Al2C (P63/mmc, #194); DFT (r2SCAN); unit cell volume 78.54 Å³; number of atoms in the cell 6
BiInCoNi3 (P-6m2, #187); PET-OMat-S (machine-learned potential); unit cell volume 87.81 Å³; number of formula units Z 1